{"formula": "Ta5CoSi2", "sg": "P-4m2", "xc": "optB86b-vdW", "unit cell volume [Å³]": 125.4, "number of atoms in the cell": 8}
{"formula": "Hg2GaAlO4", "sg": "P-3m1", "xc": "PBEsol", "unit cell volume [Å³]": 100.7, "number of atoms in the cell": 8}
{"formula": "Bi4MgO9", "sg": "P2/c", "xc": "r2SCAN", "conventional cell volume (Z = 2) [Å³]": 398.2}
{"formula": "Ca2LaNi", "sg": "P4mm", "xc": "LDA", "conventional cell volume (4 atoms) [Å³]": 111.5}
{"formula": "IrAu5", "sg": "P-1", "xc": "PBEsol", "volume of the conventional unit cell (6 atoms) [Å³]": 98.86, "volume per atom [Å³]": 16.48}
{"formula": "Rb5Li6B11O22", "sg": "C2", "xc": "LDA", "unit cell volume [Å³]": 1030, "number of atoms in the cell": 88}
{"formula": "MnGe", "sg": "Pm-3m", "xc": "PET-OMat-S (machine-learned potential)", "volume of the conventional unit cell (2 atoms) [Å³]": 25.25, "volume per atom [Å³]": 12.62}
{"formula": "CuZnGa", "sg": "F-43m", "xc": "r2SCAN", "unit cell volume [Å³]": 186.0, "number of formula units Z": 4}
{"formula": "tetragonal Na3SbS4", "sg": "P-421c", "xc": "r2SCAN+rVV10", "unit cell volume (16 atoms) [Å³]": 363.0}
{"formula": "TiVO3", "sg": "R3c", "xc": "LDA", "remark": "not the ground state", "conventional cell volume (hexagonal axes) [Å³]": 287.2, "number of atoms in the cell": 30}
{"formula": "C9H11Cl3N6Pt", "sg": "P21/m", "xc": "r2SCAN+rVV10", "unit cell volume (60 atoms) [Å³]": 685.2}
{"formula": "GeBiSbS4", "sg": "I-4m2", "xc": "LDA", "unit cell volume [Å³]": 318.7, "number of formula units Z": 2, "volume per atom [Å³]": 22.77}